First-principles data

crystal & space group & theory & avg. Bader vol. (Zn) [Å³] & avg. Bader vol. (As) [Å³] \\
\hline
ZnAs (zinc monoarsenide) & Imm2, no. 44 & r2SCAN & 15.0 & 25.7 \\